Computed values

Within r²SCAN+SOC, the (001) BaIr2 surface (space group P4332, cubic) (thickness t = 10.0 Å) is found to have a density of states within about 0.2 eV of the Fermi level of 0.639 states/eV per atom.